Simulation summary

orthorhombic K2ZrO3 in Pnma by r2SCAN => hole polaron level above the VBM 2.18 eV, stabilisation energy of the self-trapped hole relative to the delocalised hole 0.70 eV, O-site self-trapped hole (STH) level above the valence band edge 2.18 eV